Calculated properties

Compound  Space group  Theory  Result
PaOSI  R3m  r²SCAN shifted to the HSE06 gap + SOC  computed optical absorption onset relative to E_g 0.14 eV; photon energy hν at the 10 per micron onset of direct absorption 2.01 eV; coefficient of direct absorption for 589 nm light 12 per μm; η_max of an ideal 0.5 μm thick solar cell (direct transitions only) 27.8 %
trigonal V₂O  P3̄m1  WC  D(E) averaged from about 0.2 eV below to about 0.2 eV above E_F 0.709 states/eV per atom; average electron speed at the Fermi level 2.444 10⁵ m/s